Calculated properties

DFT-r2SCAN gives Y5Ag in P4/mmm a minimum yttrium–silver bond distance d_min of 3.16 Å and a distance between nearest yttrium atoms of 3.56 Å.

r²SCAN+rVV10 predicts that Ag2IF in Cmce, no. 64 has a minimum silver–fluorine bond distance d_min of 2.33 Å and a minimum silver–iodine bond distance d_min of 2.97 Å.

r²SCAN+U predicts that Bi2MgCrO6 in P-1, no. 2 has a minimum chromium–oxygen bond distance d_min of 1.87 Å, a minimum magnesium–oxygen bond distance d_min of 2.06 Å and a minimum bismuth–oxygen bond distance d_min of 2.33 Å.

r²SCAN+rVV10 predicts that C7H11N3O3 in P-1, no. 2 has a minimum hydrogen–oxygen bond distance d_min of 0.98 Å, a minimum hydrogen–nitrogen bond distance d_min of 1.04 Å, a minimum carbon–hydrogen bond distance d_min of 1.08 Å, a minimum carbon–oxygen bond distance d_min of 1.27 Å and a minimum carbon–nitrogen bond distance d_min of 1.34 Å.

r²SCAN+rVV10 gives CsCeTe4 in P4/nbm a distance between nearest tellurium atoms of 2.80 Å, a minimum cerium–tellurium bond distance d_min of 3.29 Å and a minimum cesium–tellurium bond distance d_min of 3.92 Å.

r²SCAN+U gives K2CuUCl8 in P2/m, no. 10 a minimum copper–chlorine bond distance d_min of 2.12 Å, a minimum uranium–chlorine bond distance d_min of 2.55 Å and a minimum potassium–chlorine bond distance d_min of 3.07 Å.

DFT-r2SCAN predicts that Ca2IrCuN in P4/mmm, no. 123 has a minimum iridium–nitrogen bond distance d_min of 1.88 Å, a minimum calcium–nitrogen bond distance d_min of 2.49 Å and a minimum calcium–copper bond distance d_min of 3.12 Å.

r²SCAN+rVV10 predicts that Sr2SnI6 in C2/m, no. 12 has a minimum tin–iodine bond distance d_min of 3.19 Å and a minimum strontium–iodine bond distance d_min of 3.27 Å.